DFT results

compound; space group; method; result
LaZnIn₄; P2₁/m, monoclinic; DFT (r2SCAN); "convex hull distance ΔE_hull 52 meV/atom; cohesive energy per atom 2.87 eV/atom; DOS(EF) 0.41 per eV per atom; Sommerfeld constant without mass enhancement 5.82 mJ/(mol K²); calculated density 7.37 g/cm³"
Sr₃GaAlSi₂; Imm2, orthorhombic; DFT (r2SCAN); "convex hull distance ΔE_hull 0.0 meV/atom; cohesive energy per atom 3.56 eV/atom; DOS(EF) 0.27 per eV per atom; Sommerfeld constant without mass enhancement 4.55 mJ/(mol K²); calculated density 3.60 g/cm³"
YMnNi₂; R-3m, rhombohedral; DFT (r2SCAN); "convex hull distance ΔE_hull 42 meV/atom; cohesive energy per atom 4.45 eV/atom; DOS(EF) 0.49 per eV per atom; Sommerfeld constant without mass enhancement 4.60 mJ/(mol K²); calculated density 6.48 g/cm³"
TlCu₆O₈I; Fm-3m, cubic; DFT (r2SCAN); "convex hull distance ΔE_hull 0.0 meV/atom; cohesive energy per atom 3.82 eV/atom; DOS(EF) 0.25 per eV per atom; Sommerfeld constant without mass enhancement 9.4 mJ/(mol K²); calculated density 7.09 g/cm³; ΔHf (incl. SOC) -0.727 eV/atom"
VNi₁₅Sn₄; P4/mmm, tetragonal; DFT (r2SCAN); "convex hull distance ΔE_hull 4 meV/atom; cohesive energy per atom 4.52 eV/atom; DOS(EF) 0.24 per eV per atom; Sommerfeld constant without mass enhancement 11.2 mJ/(mol K²); calculated density 9.57 g/cm³; ΔHf (incl. SOC) -0.148 eV/atom"
Ba₆Sr₂Ir; Immm, orthorhombic; DFT (r2SCAN); "convex hull distance ΔE_hull 0.0 meV/atom; cohesive energy per atom 2.69 eV/atom; DOS(EF) 0.84 per eV per atom; Sommerfeld constant without mass enhancement 17.82 mJ/(mol K²); calculated density 3.80 g/cm³; ΔHf (incl. SOC) -0.133 eV/atom"
Pd₇Au₅; C2/m, monoclinic; DFT (r2SCAN); "convex hull distance ΔE_hull 36 meV/atom; cohesive energy per atom 3.87 eV/atom; DOS(EF) 1.00 per eV per atom; Sommerfeld constant without mass enhancement 28.4 mJ/(mol K²); calculated density 14.95 g/cm³; ΔHf (incl. SOC) -0.067 eV/atom"
CaCo₂; Fd-3m, cubic; DFT (r2SCAN); "convex hull distance ΔE_hull 181 meV/atom; cohesive energy per atom 3.66 eV/atom; DOS(EF) 0.70 per eV per atom; Sommerfeld constant without mass enhancement 4.98 mJ/(mol K²); calculated density 5.59 g/cm³"